Computed values

Within r2SCAN+rVV10, RbSn₃As₃ (No. 62) is found to have a unit cell volume (Z = 4) of 840.6 Å³.

CsBeCl₃ (No. 38) was studied in r2SCAN+rVV10, where its unit cell volume equals 252.5 Å³ and its number of atoms in the cell equals 10.

Within HSE, SnGeSi (No. 44) (remark: doubtful: it relaxed to a cell whose proportions differ from the given one's by over 8%) is found to have a unit cell volume (6 atoms) of 121.5 Å³.

La₆MgO₄(PO₄)₄ (No. 2) was studied in HSE, where its unit cell volume equals 423.8 Å³ and its number of formula units Z equals 1.

Within r²SCAN, LaAuSi2 (Cmcm) is found to have a unit cell volume (Z = 4) of 326.7 Å³.

Within vdW-DF-C09, CaSc2Te3 (P-3m1) is found to have a unit cell volume of 159.3 Å³ and a number of atoms in the cell of 6.

Within GGA-PBE, gallium(III) arsenide (GaAs) is found to have a unit cell volume (Z = 4) of 189.8 Å³.

Within HSE, VAl₂ (No. 191) is found to have a unit cell volume (3 atoms) of 43.17 Å³.

Ta₂SnGeO₈ (No. 82) was studied in MACE-MPA-0 (machine-learned potential), where its unit cell volume equals 275.3 Å³ and its number of formula units Z equals 2.

Within LDA, Ga₃AlP₄ (No. 8) is found to have a unit cell volume of 316.6 Å³, a number of formula units Z of 2 and a volume per atom of 19.79 Å³.

Within r2SCAN+D3(BJ)-ATM, TaPt₃Zn₂ (No. 123) is found to have a unit cell volume of 88.39 Å³ and a number of atoms in the cell of 6.

TiNbO4 (P21) was studied in GGA-PBEsol, where its unit cell volume (Z = 2) equals 121.3 Å³ and its volume per atom equals 10.11 Å³.

KGaSe2 (C2/c) was studied in r2SCAN+rVV10, where its unit cell volume equals 465.1 Å³ and its number of formula units Z equals 4.

Within r²SCAN, Ba₃NpN₄ (No. 31) is found to have a unit cell volume (16 atoms) of 329.6 Å³.

Zr₃Ir (No. 121) was studied in r²SCAN, where its unit cell volume equals 665.3 Å³ and its number of atoms in the cell equals 32.

chalcopyrite CuGaSe2 (I-42d) was studied in RPBE, where its unit cell volume (16 atoms) equals 393.2 Å³.

Within GGA-PBEsol, rutile stannic oxide (No. 136) is found to have a unit cell volume of 73.29 Å³ and a number of formula units Z of 2.

Li₂GaAlS₄ (No. 82) was studied in HSE, where its unit cell volume equals 319.5 Å³ and its number of formula units Z equals 2.

Within r²SCAN, Cd3Sb2O6 (P-1) is found to have a unit cell volume of 177.3 Å³ and a number of formula units Z of 1.

Within LDA, C10Br8N2 (P21/c) is found to have a unit cell volume (Z = 2) of 766.5 Å³ and a volume per atom of 19.16 Å³.

Within r²SCAN, NiAuIn₂ (No. 164) is found to have a unit cell volume of 78.68 Å³ and a number of atoms in the cell of 4.

Sc₃H₂FBr₃I₃ (No. 8) was studied in HSE06+D3(BJ), where its unit cell volume equals 504.1 Å³, its number of formula units Z equals 2 and its volume per atom equals 21.01 Å³.

ZnHgSTe (No. 156) was studied in GGA-PBE, where its unit cell volume equals 112.8 Å³ and its number of formula units Z equals 1.

half-Heusler LiMgP (No. 216) was studied in r²SCAN, where its unit cell volume equals 214.8 Å³, its number of atoms in the cell equals 12 and its volume per atom equals 17.90 Å³.